{"compound": "Ti2CGe MAX phase", "space_group": "P63/mmc, No. 194", "method": "PET-OMat-S (machine-learned potential)", "volume of the unit cell [Å³]": 107.5, "number of formula units Z": 2, "volume per atom [Å³]": 13.44}
{"compound": "VSnS2Se2", "space_group": "P-3m1, No. 164", "method": "PBE+D3(BJ)", "unit-cell volume [Å³]": 126.0, "number of atoms in the cell": 6}
{"compound": "Hg3PAs", "space_group": "P-6m2, No. 187", "method": "SevenNet-l3i5 (machine-learned potential)", "conventional cell volume (Z = 1) [Å³]": 133.3}
{"compound": "TaNbCN", "space_group": "Pmm2", "method": "PET-OMat-S (machine-learned potential)", "volume of the unit cell (Z = 2) [Å³]": 89.76}
{"compound": "In4N3P", "space_group": "P-43m", "method": "r²SCAN+D3(BJ)-ATM", "unit cell volume [Å³]": 141.5, "number of atoms in the cell": 8}
{"compound": "Zn2AuLiGe", "space_group": "I4mm, No. 107", "method": "DFT-HSE06", "cell volume [Å³]": 177.0, "number of atoms in the cell": 10}
{"compound": "Al4NSb3", "space_group": "I-42m", "method": "r²SCAN+SOC", "unit cell volume (Z = 2) [Å³]": 366.3}
{"compound": "Cu3Dy4Sb8", "space_group": "I-42m, No. 121", "method": "DFT-r2SCAN", "unit cell volume [Å³]": 715.2, "number of atoms in the cell": 30}
{"compound": "RuNiY2", "space_group": "Fm-3m, No. 225", "method": "DFT-r2SCAN", "unit cell volume [Å³]": 311.4, "number of atoms in the cell": 16}
{"compound": "B2 PdLu", "method": "DFT-HSE06", "unit cell volume [Å³]": 40.80, "number of formula units Z": 1}
{"compound": "Rb2CrCl5·H2O", "space_group": "Pnma, No. 62", "method": "r²SCAN+U", "unit cell volume [Å³]": 987.8, "number of atoms in the cell": 44}
{"compound": "Co3PdSi8", "space_group": "Cmmm, No. 65", "method": "SevenNet-0 (machine-learned potential)", "cell volume V [Å³]": 328.5, "number of atoms in the cell": 24}